DFT results

Formula  Symmetry  Functional  Result
NbTiBa2O6  P4/mmm  SevenNet-l3i5 (machine-learned potential)  cell volume (10 atoms) 137.8 Å³
Fe2LiNaS4  P21  r²SCAN  volume of the unit cell (16 atoms) 343.2 Å³
MnCoNi2  I4/mmm  GGA-PBEsol  volume of the conventional unit cell 85.01 Å³; number of formula units Z 2
YAuNiGe2  I-4m2  GGA-PBEsol  cell volume (10 atoms) 174.2 Å³
PdCsBr3  P21/c  r²SCAN+rVV10  unit cell volume 670.8 Å³; number of atoms in the cell 20
Ta3CaBa2O9  P4/mmm  GGA-PBEsol  cell volume V 198.6 Å³; number of formula units Z 1; volume per atom 13.24 Å³
ordered Sr0.5Ca0.5Te2  P4/nbm  N12  unit cell volume 383.5 Å³; number of atoms in the cell 12
AlGa2Au4Ba  R-3m  r²SCAN  unit cell volume (hexagonal axes) 508.6 Å³; number of atoms in the cell 24
Ga5P4Sb  Cm  r²SCAN  unit cell volume 435.0 Å³; number of formula units Z 2
CoCu2GeAs3  C2/m  r²SCAN+rVV10  volume of the conventional unit cell (Z = 20) 2183 Å³
Nb5Ge  Cmmm  BEEF-vdW  unit cell volume (Z = 2) 212.2 Å³
Eu3P2O8  R-3m  r²SCAN+rVV10  unit cell volume (hexagonal axes, 39 atoms) 489.1 Å³
Li3KBr4  P63mc  r²SCAN  volume of the conventional unit cell 482.1 Å³; number of formula units Z 2
alpha-SnSe  -  vdW-DF2  cell volume (8 atoms) 265.7 Å³; volume per atom 33.21 Å³
Sn6V5Ta  Immm  r²SCAN  unit cell volume (24 atoms) 488.2 Å³
AlCo  P213  RPBE  conventional cell volume 99.58 Å³; number of formula units Z 4; volume per atom 12.45 Å³
ZrHf3Y4Sb4  C2/m  GGA-PBEsol  unit cell volume (24 atoms) 580.5 Å³
Cu  -  EAM (force field)  unit cell volume 47.24 Å³; number of atoms in the cell 4; volume per atom 11.81 Å³
LaRhCN  P4/nmm  r²SCAN  unit cell volume (8 atoms) 108.9 Å³; volume per atom 13.61 Å³
rock-salt SrS  Fm-3m  MS2  volume of the conventional unit cell 219.4 Å³; number of atoms in the cell 8; volume per atom 27.43 Å³
MnF2·2H2O  C2/m  r²SCAN+U+rVV10  cell volume (18 atoms) 158.8 Å³; volume per atom 8.820 Å³
IrRuNb2O8  Imm2  LDA  unit cell volume (Z = 2) 261.1 Å³
Mg3GeC2N6  C2/m  LDA  volume of the conventional unit cell (24 atoms) 269.6 Å³; volume per atom 11.23 Å³
ZrLaNO2  Pmma  MACE-MPA-0+D3(BJ) (machine-learned potential)  unit-cell volume 143.9 Å³; number of atoms in the cell 10